{"compound": "SrAlF₆", "space_group": "No. 225", "system": "constrained to the CaAlF₆ lattice", "method": "DFT-r2SCAN", "softest optical mode frequency at q = 0 (negative if unstable) [1/cm]": -106.7}
{"compound": "Co2AlGe2", "space_group": "P-3m1", "system": "+2% biaxial strain in the (0001) plane", "method": "DFT-HSE06", "softest optical mode frequency at q = 0 (negative if unstable) [1/cm]": 128.5}
{"compound": "Nb₃Co₂In₃", "space_group": "No. 189", "method": "PET-OMat-S (machine-learned potential)", "softest optical mode frequency at q = 0 (negative if unstable) [1/cm]": 91.40}
{"compound": "CeCu2Sn2", "space_group": "I4/mmm", "method": "PET-OMat-S (machine-learned potential)", "softest optical mode frequency at q = 0 (negative if unstable) [1/cm]": -62.08}
{"compound": "Ba₃SrAg₄Se₆", "space_group": "No. 8", "method": "PET-OMat-S (machine-learned potential)", "softest optical mode frequency at q = 0 (negative if unstable) [1/cm]": 34.03}
{"compound": "Si₅C", "space_group": "No. 156", "system": "at a pressure of 4 GPa", "method": "HSEsol", "softest optical mode frequency at q = 0 (negative if unstable) [1/cm]": 98.45}
{"compound": "Hf₂Zr₃Cu", "space_group": "No. 123", "method": "PET-OMat-S (machine-learned potential)", "softest optical mode frequency at q = 0 (negative if unstable) [1/cm]": 51.04}
{"compound": "Ga3AlP2Sb2", "space_group": "Cmm2", "system": "+4.5% uniaxial strain along [001]", "method": "SevenNet-0 (machine-learned potential)", "softest optical mode frequency at q = 0 (negative if unstable) [1/cm]": 60.99}
{"compound": "Sc3GeSe2", "space_group": "Immm", "system": "-1.5% uniaxial strain along [100]", "method": "DFT-PBEsol", "softest optical mode frequency at q = 0 (negative if unstable) [1/cm]": 102.4}
{"compound": "CrCu₂Pd", "space_group": "No. 123", "method": "HSE12", "softest optical mode frequency at q = 0 (negative if unstable) [1/cm]": 140.3}
{"compound": "CuTl₃Sb₂Te₂", "space_group": "No. 115", "method": "DFT-PBEsol", "softest optical mode frequency at q = 0 (negative if unstable) [1/cm]": 16.87}
{"compound": "Lu3GaO6", "space_group": "Cmc21", "system": "at 12 GPa", "method": "DFT-r2SCAN", "softest optical mode frequency at q = 0 (negative if unstable) [1/cm]": 79.12, "relative permittivity εr (electronic contribution, averaged over directions)": 4.006, "polarization-averaged long-wavelength refractive index": 2.002}
{"compound": "Lu2AsBi", "space_group": "R-3m", "system": "on the lattice of La2AsBi", "method": "DFT-HSE06", "softest optical mode frequency at q = 0 (negative if unstable) [1/cm]": 43.71}
{"compound": "AuZn₂AlTe₄", "space_group": "No. 121", "method": "DFT-PBEsol", "softest optical mode frequency at q = 0 (negative if unstable) [1/cm]": 34.94}
{"compound": "Ba₂Ta₂Se₂OF₂", "space_group": "No. 139", "system": "constrained to the Ba₂V₂Se₂OF₂ lattice", "method": "DFT-PBEsol", "remark": "doubtful: it relaxed to a cell whose proportions differ from the given one's by over 8%", "softest optical mode frequency at q = 0 (negative if unstable) [1/cm]": -83.23}
{"compound": "C14H16Ag2N6O8", "space_group": "P-1", "system": "at 4 GPa", "method": "r²SCAN+D3(BJ)", "softest optical mode frequency at q = 0 (negative if unstable) [1/cm]": 50.49}
{"compound": "LiSb₃O₄Cl₂", "space_group": "No. 38", "system": "(100)-plane biaxial strain: +1%", "method": "DFT-PBEsol", "softest optical mode frequency at q = 0 (negative if unstable) [1/cm]": 79.22}
{"compound": "Pd₂Au", "space_group": "No. 139", "method": "HSE12", "softest optical mode frequency at q = 0 (negative if unstable) [1/cm]": 91.75}
{"compound": "NiAgAl", "space_group": "Cmcm", "method": "DFT-r2SCAN", "remark": "doubtful: it relaxed to a cell whose proportions differ from the given one's by over 8%", "softest optical mode frequency at q = 0 (negative if unstable) [1/cm]": 70.36}
{"compound": "ordered BeTe₀.₇₅Se₀.₂₅", "space_group": "No. 38", "system": "(010)-plane biaxial strain: +2%", "method": "AM05", "softest optical mode frequency at q = 0 (negative if unstable) [1/cm]": 30.74}
{"compound": "ZrSn3S7Se", "space_group": "P3m1", "system": "+2.25% shear strain between [11-20] and [1-100]", "method": "rVV10", "softest optical mode frequency at q = 0 (negative if unstable) [1/cm]": 18.90}
{"compound": "KCu₄P₃", "space_group": "No. 166", "method": "DFT-PBEsol", "softest optical mode frequency at q = 0 (negative if unstable) [1/cm]": 68.26}
{"compound": "Ni₃PdZn₈", "space_group": "No. 221", "method": "MACE-MPA-0 (machine-learned potential)", "softest optical mode frequency at q = 0 (negative if unstable) [1/cm]": 58.32}
{"compound": "Na2CdSiSe4", "space_group": "I-4", "method": "PET-OMat-S+D3(BJ) (machine-learned potential)", "remark": "doubtful: it relaxed to a cell whose proportions differ from the given one's by over 8%", "softest optical mode frequency at q = 0 (negative if unstable) [1/cm]": 48.75}
{"compound": "calcium sulphate", "space_group": "No. 31", "method": "DFT-PBEsol", "softest optical mode frequency at q = 0 (negative if unstable) [1/cm]": 87.65}
{"compound": "gamma-GaSe", "space_group": "R3m", "system": "+0.8% uniaxial strain along [11-20]", "method": "r²SCAN+D3(BJ)", "softest optical mode frequency at q = 0 (negative if unstable) [1/cm]": 59.24}
{"compound": "La₂CoNiSe₆", "space_group": "No. 148", "method": "DFT-PBEsol", "softest optical mode frequency at q = 0 (negative if unstable) [1/cm]": 56.70}
{"compound": "RbRhS₂", "space_group": "No. 160", "method": "DFT-PBEsol", "softest optical mode frequency at q = 0 (negative if unstable) [1/cm]": 83.23}
{"compound": "GaAl₃BSb₅", "space_group": "No. 160", "method": "DFT-r2SCAN", "softest optical mode frequency at q = 0 (negative if unstable) [1/cm]": 38.01}
{"compound": "ScBiO₃", "space_group": "No. 9", "system": "(001)-plane biaxial strain: +1.5%", "method": "DFT-r2SCAN", "softest optical mode frequency at q = 0 (negative if unstable) [1/cm]": 49.13}
{"compound": "RbLiCl2", "space_group": "P4/nmm", "system": "+2.4% uniaxial strain along [001]", "method": "DFT-r2SCAN", "softest optical mode frequency at q = 0 (negative if unstable) [1/cm]": 40.23, "relative permittivity εr (electronic contribution, averaged over directions)": 2.416, "polarization-averaged long-wavelength refractive index": 1.554, "birefringence (ne − no)": -0.019}
{"compound": "CaLa₂Te₃", "space_group": "No. 164", "method": "DFT-PBEsol", "softest optical mode frequency at q = 0 (negative if unstable) [1/cm]": 73.22, "phonon contribution to the basal-plane electrical resistivity at room temperature [uOhm cm]": 31.65, "c-axis electron-phonon resistivity at room temperature [uOhm cm]": 91.15, "electron-phonon coupling parameter": 0.301, "electron mean free path (EMFP) at room temperature [nm]": 6.603}